We ran PBEsol on monoclinic ordered PdTe₀.₅SeS₀.₅(100) surface (space group P2₁) (6.1 Å thick) and found that its surface ionization energy is 5.0 eV.
We ran r2SCAN+U on the (010) surface of KBaFeO3 (space group Cmce) (ending in K over O, from the bulk band edges) and found that its surface ionization energy is 3.3 eV.